Nb3Au (Pm-3n), Bi substituting for Nb, 1 in 24 / AM05 (remark: doubtful: it includes the strain energy of another functional's geometry) / ΔE_sub 1.06 eV
Nb₅B₂P (Fmmm), Bi incorporated on the P sublattice, 1 of 4 replaced / PET-OMat-S (machine-learned potential) / ΔE_sub 4.32 eV
Nb3Si2 (P4/mbm), Ca substituting for Nb (6-fold site), 1 in 18 / rMS-RPBEl (remark: doubtful: it includes the strain energy of another functional's geometry) / ΔE_sub 2.03 eV
CaLaBi6 (P4/mmm), Si substituting for Bi (next to 8 Bi and 4 Ca), 1 in 24 / TM (remark: doubtful: it includes the strain energy of another functional's geometry) / ΔE_sub 1.14 eV
CdSiP2 (I-42d), Pd substituting for Cd, 1 in 10 / PET-OMat-S (machine-learned potential) / ΔE_sub 0.32 eV
TaMn₂Si (Fm3̄m), Ga incorporated on the Si sublattice, 1 of 8 replaced / PBEsol / ΔE_sub 1.03 eV
thortveitite-type In₂Ge₂O₇ (C2/m), Li incorporated on the In sublattice, 1 of 6 replaced / r²SCAN / ΔE_sub 4.62 eV
Sc₅Si₃ (P6₃/mcm), Ti incorporated on the Sc sublattice (8-fold site), 1 of 30 replaced / PBEsol / ΔE_sub 0.19 eV